First-principles data

## Ta3Nb2Al in Cmmm, No. 65
DFT (r2SCAN) results
unit cell volume: 211.4 Å³
number of atoms in the cell: 12

## Cu2PtNi in P3m1
DFT (PBE) results
unit cell volume (Z = 1): 51.74 Å³

## Cs4CoO4 in I-4, No. 82
DFT (PBE) results
unit cell volume: 483.5 Å³
number of formula units Z: 2

## LaScP2 in P4/mmm
PET-OMAD-S (machine-learned potential) results
unit cell volume: 92.13 Å³
number of formula units Z: 1

## CsTlPdBr4 in Pmmm, No. 47
r²SCAN+rVV10 results
unit cell volume (Z = 1): 259.3 Å³

## Zr6FeGa2 in P-62m, No. 189
DFT (PBE) results
unit cell volume (9 atoms): 178.8 Å³

## GaAlAs2 in R-3m, No. 166
SOGGA results
unit cell volume (hexagonal axes, 12 atoms): 218.8 Å³
volume per atom: 18.23 Å³

## TcAlGe in I4/mmm, No. 139
DFT (r2SCAN) results
unit cell volume (Z = 4): 193.8 Å³

## La3Zr2N4 in P-3m1, No. 164
OFR2 results
unit cell volume (9 atoms): 152.6 Å³

## Ni5In2Sn in I4/mmm, No. 139
DFT (PBEsol) results
unit cell volume: 220.5 Å³
number of atoms in the cell: 16

## InAl2AsSb2 in Cm, No. 8
r²SCAN+D4 results
unit cell volume: 342.1 Å³
number of atoms in the cell: 12

## LaInZnTeSe2 in Pm, No. 6
Hartree-Fock results
unit cell volume (12 atoms): 483.4 Å³
volume per atom: 40.28 Å³

## magnesium fluorosilicate in R-3, No. 148
DFT (r2SCAN) results
unit cell volume (hexagonal axes): 269.0 Å³
number of atoms in the cell: 24
volume per atom: 11.21 Å³

## TiAu3 in P4/mmm, No. 123
DFT (LDA) results
unit cell volume (4 atoms): 65.75 Å³

## PbSn4Se5 in I4/mmm, No. 139
DFT (LDA) results
unit cell volume: 517.8 Å³
number of atoms in the cell: 20
volume per atom: 25.89 Å³

## GaSbS in Cmc21, No. 36
r²SCAN+rVV10 results
unit cell volume: 304.8 Å³
number of formula units Z: 4